DFT results

NiRu2Ir9 [P4/mmm] / r2SCAN / (ρλ)_max (worst transport axis) 12.4 ×10⁻¹⁶ Ω m² / spin polarisation of the current -12 %
Ba/BAs(110) / r2SCAN / interface energy per unit area -1.11 J m⁻²
orthorhombic V2O3F [Imma] / r2SCAN+U / F rms displacement from equilibrium along a, ⟨u_a²⟩^(1/2), at 298 K 0.073 Å / root mean square displacement (RMSD) of F along the crystallographic b axis at 298 K 0.098 Å / rms thermal displacement of F atoms parallel to c at 298 K 0.081 Å
tetragonal Hf2ZrNi9 [P4/mmm] / r2SCAN / bare plasma frequency ωpl 2.35 eV / root mean square (RMS) electron velocity on the Fermi surface 3.92 ×10⁵ m/s / ρ0λ product 51.8 ×10⁻¹⁶ Ω m² / smallest intraband plasma frequency 2.34 eV / plasma frequency along the direction where it is highest 2.36 eV / electrical resistivity times electron mean free path (ρ·λ) for transport along the best axis 49.3 ×10⁻¹⁶ Ω m²
rock-salt NbC [Fm-3m] / LDA (VWN) / density of electronic states g(E) within roughly 0.4 eV on either side of the Fermi level 0.370 states/eV per atom
tetragonal BaLaBi [I4/mmm], neutral lanthanum vacancy defect (VLa), 30-atom cell, from the pure elements / r2SCAN / formation energy E_f 0.7 eV
Mg(0001) coating on TaC(110) / r2SCAN+rVV10 / W_sep 2.93 J m⁻² / work of adhesion (limited to the metal's work of cohesion) 1.33 J m⁻² / Young's contact angle 0 deg / vertical distance across the interface 2.00 Å
tetragonal LiGdCl4 [I4_1/a], at 300 K / r2SCAN / upper cut-off frequency enclosing 50% of the integrated spectral thermal conductivity κ(ω) 31 1/cm / upper cut-off frequency enclosing 90% of the integrated spectral thermal conductivity κ(ω) 111 1/cm
glaserite-type K3Na(SeO4)2 [P-3m1] / HSE06 / calculated energy gap 6.0 eV
monoclinic Sr2LaMn3O9 [C2/c] / r2SCAN+U / DOS at EF 0.009 per eV per atom
rhombohedral NiMnS3 [R-3] / r2SCAN with spin–orbit coupling / Ni orbital moment for magnetization along the c axis 0.063 μ_B / Ni orbital moment for magnetization along the a axis 0.067 μ_B
ZrO2 [Pca21], -3% biaxial strain in the (010) plane / HSE06 / maximum first-shell bond length around oxygen 2.220 Å / perpendicular strain ε⊥ along the (010) normal 2.094 %